Simulation summary

At the DFT (r2SCAN) level, FeNiSi₂ (P2₁, #4) (NM calculation) shows a B0 of 233 GPa.

At the DFT (PBEsol) level, Rb3KF4 (Pm-3m) shows a B0 of 30 GPa.